First-principles data

| crystal | space group | functional | result |
|---|---|---|---|
| Au₆Pd₄V₅ | C2/m, no. 12 | r²SCAN | unit cell volume (Z = 2) 470.1 Å³; volume per atom 15.67 Å³ |
| S | P3₁21, no. 152 | rev-vdW-DF2 | unit cell volume (3 atoms) 71.55 Å³; volume per atom 23.85 Å³ |
| ZnMn₂As₂ | P3̄m1, no. 164 | GGA-PBE | unit cell volume (5 atoms) 90.50 Å³; volume per atom 18.10 Å³ |
| Heusler Ni2MnSn | Fm-3m | CHGNet 0.3.0 (machine-learned potential) | unit cell volume 219.9 Å³; number of atoms in the cell 16 |
| GaY₃O | Pm3̄m, no. 221 | MS2 | unit cell volume (5 atoms) 101.9 Å³; volume per atom 20.38 Å³ |
| Y₂Te₃ | P2/m, no. 10 | rev-vdW-DF2 | unit cell volume 682.6 Å³; number of atoms in the cell 20; volume per atom 34.13 Å³ |
| AuTePSe | R3m, no. 160 | GGA-PBEsol | unit cell volume (hexagonal axes) 316.7 Å³; number of formula units Z 3 |
| In₂HgSe₂S₂ | F4̄3m, no. 216 | r²SCAN+rVV10 | unit cell volume (56 atoms) 1390 Å³ |
| HfNb3O8 | P-42m | SevenNet-l3i5 (machine-learned potential) | unit cell volume 133.5 Å³; number of atoms in the cell 12 |
| RhSrKF₆ | P312, no. 149 | r²SCAN-L | unit cell volume 149.3 Å³; number of formula units Z 1 |
| Sc4Te7Se | P1 | HSE | unit cell volume (12 atoms) 361.3 Å³ |
| Al₂GaSb₂As | Imm2, no. 44 | CHGNet 0.3.0 (machine-learned potential) | unit cell volume (Z = 2) 330.4 Å³; volume per atom 27.53 Å³ |
| InBa₂TlI₆ | R3, no. 146 | r²SCAN+rVV10 | unit cell volume (hexagonal axes, 30 atoms) 1497 Å³ |
| In₄AuPdSc₆ | I4/mmm, no. 139 | r²SCAN | unit cell volume (Z = 2) 509.0 Å³; volume per atom 21.21 Å³ |
| PdTaSi | P6̄2m, no. 189 | r²SCAN | unit cell volume 134.8 Å³; number of formula units Z 3 |
| Ga₅La₃GeO₁₄ | P321, no. 150 | r²SCAN | unit cell volume (23 atoms) 297.6 Å³ |
| Ge₅Si₂C | P3m1, no. 156 | MACE-MPA-0 (machine-learned potential) | unit cell volume (8 atoms) 158.9 Å³ |
| Ti₃SrBa₂O₉ | P4mm, no. 99 | MACE-MPA-0 (machine-learned potential) | unit cell volume (15 atoms) 195.7 Å³ |
| Sr₂SiSe₅ | Cm, no. 8 | HISS | unit cell volume (Z = 2) 454.4 Å³; volume per atom 28.40 Å³ |
| HgPb₂O₂I₂ | C2/m, no. 12 | rVV10 | unit cell volume 372.5 Å³; number of formula units Z 2 |
| Ge₂MgS₂Te | P3̄m1, no. 164 | GGA-PBEsol | unit cell volume (6 atoms) 125.5 Å³ |
| Tl₂Ba | Imma, no. 74 | r²SCAN | unit cell volume 412.0 Å³; number of formula units Z 4 |
| Sn₅AuSb₄ | I4/mmm, no. 139 | r²SCAN+rVV10 | unit cell volume 545.2 Å³; number of atoms in the cell 20 |
| AgSbTi₂O₆ | R3, no. 146 | CHGNet 0.3.0 (machine-learned potential) | unit cell volume (hexagonal axes, Z = 3) 404.3 Å³ |